Calculated properties

Crystal, Space group, Functional, Result
Dy3Se4, I-43d, r²SCAN, unit cell volume (Z = 4) 651.0 Å³; volume per atom 23.25 Å³
ilmenite-type CdSnO3, -, GGA-PBEsol, "unit cell volume (hexagonal axes, 30 atoms) 389.3 Å³"
Ba2ZnNiO5, P-6m2, r²SCAN+U, volume of the conventional unit cell (18 atoms) 273.1 Å³
LaAlSiS5, Pbca, r²SCAN+rVV10, cell volume V (64 atoms) 1428 Å³
chalcopyrite AgGaTe2, -, r²SCAN+rVV10, unit-cell volume 482.2 Å³; number of formula units Z 4; volume per atom 30.14 Å³
HfRuSi, Pnma, r²SCAN, unit-cell volume (12 atoms) 189.0 Å³; volume per atom 15.75 Å³
Ta3Nb4Mn, P4/mmm, r²SCAN, unit cell volume 136.7 Å³; number of formula units Z 1
Zn4S2TeSe, I-42m, PET-OMAD-S (machine-learned potential), cell volume V 352.2 Å³; number of formula units Z 2
NiPdIn4, P4/mmm, HSE12s+SOC, unit cell volume (6 atoms) 123.4 Å³; volume per atom 20.56 Å³
Hf4N2AsS, P-6m2, MACE-MPA-0 (machine-learned potential), volume of the unit cell (Z = 1) 119.5 Å³; volume per atom 14.94 Å³
YTiAu6, P1, PET-OMat-S (machine-learned potential), conventional cell volume 149.5 Å³; number of formula units Z 1
D022 HfGa3, -, r²SCAN, volume of the unit cell (Z = 2) 134.4 Å³
BePb3S4, I-42m, PET-OMat-S (machine-learned potential), cell volume V 467.4 Å³; number of formula units Z 2
Au2In4Sn, I4mm, GGA-PBEsol, conventional cell volume (Z = 2) 316.5 Å³; volume per atom 22.61 Å³
LiIrNiGa, F-43m, r²SCAN, cell volume (16 atoms) 194.2 Å³
Cu9In2Ge, P4/mmm, GGA-PBEsol, volume of the conventional unit cell 158.1 Å³; number of formula units Z 1
Mg2Cd6S5Se3, P3m1, GGA-PBEsol, conventional cell volume (16 atoms) 407.7 Å³
HfTiO4, P2_1/c, SevenNet-0 (machine-learned potential), volume of the unit cell 140.3 Å³; number of atoms in the cell 12
MgAgSb, F-43m, r²SCAN, volume of the conventional unit cell 275.6 Å³; number of atoms in the cell 12
K2AuCuSe2, C2/m, LDA, unit-cell volume (12 atoms) 343.1 Å³
CoNi2GeH, P4/mmm, r²SCAN, volume of the conventional unit cell 46.25 Å³; number of formula units Z 1
HfZrC2, Imma, PET-MAD-S 1.6 (machine-learned potential), volume of the conventional unit cell (32 atoms) 410.7 Å³
YAl3C3, P6_3/mmc, r²SCAN, unit cell volume (14 atoms) 175.0 Å³
Ba2BiInSe5, Cmc2_1, r²SCAN+rVV10, volume of the unit cell (36 atoms) 1093 Å³; volume per atom 30.35 Å³